Simulation summary

Sr2Ti3O8 (C2/m, No. 12) by r²SCANh -> unit cell volume 343.5 Å³, number of formula units Z 2, volume per atom 13.21 Å³
Mo8C3P (P422) by PET-OMat-S (machine-learned potential) -> unit cell volume (Z = 1) 149.3 Å³, volume per atom 12.44 Å³
Ga13CN (R3m, No. 160) by PET-OMat-S (machine-learned potential) -> unit cell volume (hexagonal axes, Z = 3) 912.5 Å³, volume per atom 20.28 Å³
rock-salt caesium chloride by r²SCAN+rVV10 -> unit cell volume (8 atoms) 331.9 Å³, volume per atom 41.49 Å³
rock-salt scandium mononitride (Fm-3m, No. 225) by PW91 -> unit cell volume 91.59 Å³, number of atoms in the cell 8
SnSi6C7 (Imm2, No. 44) by DFT-HSE06 -> unit cell volume (28 atoms) 306.4 Å³
Mg2EuAs2 (P-3m1, No. 164) by DFT-HSE06 -> unit cell volume 123.2 Å³, number of formula units Z 1
B2Al4N5P (P3m1, No. 156) by DFT-r2SCAN -> unit cell volume (12 atoms) 125.4 Å³, volume per atom 10.45 Å³